Li2MnNb2O5 (space group R3m) by r2SCAN+U => cell volume (hexagonal axes) 301.8 Å³, number of atoms in the cell 30
Li2VFeS4 (space group C2/m) by SevenNet-0 (machine-learned potential) => cell volume 239.3 Å³, number of formula units Z 2
Ba2Mg4NiPt (space group Pm) by GGA-PBEsol => cell volume (Z = 3) 605.8 Å³, volume per atom 25.24 Å³
PdNiSi2 (space group Pmc21) by PET-MAD-S 1.6 (machine-learned potential) => cell volume (Z = 2) 106.4 Å³
Na2CdGe2Se6 (space group Cc) by HSE => cell volume 1255 Å³, number of atoms in the cell 44
samarium disulfide (SmS2) (space group P21/c) by PET-OMat-S (machine-learned potential) => cell volume (Z = 4) 256.1 Å³
InPbBi2 (space group P-6m2) by r²SCAN => cell volume (Z = 1) 137.1 Å³
KYMn2O6 (space group P-6m2) by GGA-PBE => cell volume 119.5 Å³, number of atoms in the cell 10
BaMgPF (space group P4/nmm) by r²SCAN => cell volume 177.2 Å³, number of formula units Z 2, volume per atom 22.15 Å³
Hf2Mo (space group I4/mmm) by OFR2 => cell volume 115.9 Å³, number of formula units Z 2, volume per atom 19.32 Å³
MgGaAlSe3Te (space group P1) by PET-OMAD-S+D3(BJ) (machine-learned potential) => cell volume 176.8 Å³, number of formula units Z 1
tungsten telluride (WTe2) (space group P-6m2) by r2SCAN+rVV10 => cell volume 314.2 Å³, number of atoms in the cell 12
MgAlGaO4 (space group Imma) by DFT-LDA => cell volume 275.4 Å³, number of formula units Z 4
Pt2CuAl5 (space group Pm) by rSCAN => cell volume (Z = 1) 117.3 Å³
Y2VO5 (space group C2/c) by r2SCAN+U => cell volume 898.6 Å³, number of atoms in the cell 64
Ta3Ti2C5 (space group C2/m) by GGA-PBEsol => cell volume 211.0 Å³, number of formula units Z 2, volume per atom 10.55 Å³
Ca2CoRu3Ge4 (space group P-4m2) by r²SCAN => cell volume (Z = 1) 175.8 Å³
NaIn4I5 (space group R-3m) by HSE => cell volume (hexagonal axes) 1252 Å³, number of atoms in the cell 30
NaLaZr2O6 (space group Imm2) by SevenNet-0 (machine-learned potential) => cell volume 278.7 Å³, number of formula units Z 2, volume per atom 13.94 Å³
Ba15SrTe8O40 (space group P1) by r2SCANh => cell volume 1005 Å³, number of formula units Z 1
Ho2RhIn8 (space group P4/mmm) by r²SCAN => cell volume (11 atoms) 254.8 Å³, volume per atom 23.16 Å³
Co3CuN (space group Pm-3m) by r²SCAN => cell volume (5 atoms) 51.55 Å³
ordered Ba0.5Sr0.5O (space group Cmmm) by GGA-PBEsol (remark: doubtful: two programs disagree under PBEsol) => cell volume (16 atoms) 389.4 Å³
Cs3TaTe4 (space group Cmc21) by GGA-PBE => cell volume (Z = 4) 1625 Å³
Pt4AgTiCu4 (space group Pmmm) by optB88-vdW => cell volume 145.9 Å³, number of formula units Z 1, volume per atom 14.59 Å³
ordered In0.5Ga0.5P0.5Sb0.5 (space group P2221) by r²SCAN => cell volume (8 atoms) 217.2 Å³
CsKLiBi (space group R3m) by PET-OMat-S (machine-learned potential) => cell volume (hexagonal axes) 548.1 Å³, number of atoms in the cell 12
In2GaAs3 (space group P3m1) by PET-MAD-S 1.6 (machine-learned potential) => cell volume 159.5 Å³, number of atoms in the cell 6, volume per atom 26.59 Å³
Sc2NiAl4Ge2 (space group I4/mmm) by r²SCAN => cell volume 302.9 Å³, number of atoms in the cell 18
CV2 (space group P-3m1) by PET-MAD-S 1.6 (machine-learned potential) => cell volume (3 atoms) 32.25 Å³
InBiTe (space group Pnma) by r²SCAN => cell volume 432.9 Å³, number of formula units Z 4
Ta2ReSn (space group P4/nmm) by r²SCAN => cell volume 152.6 Å³, number of atoms in the cell 8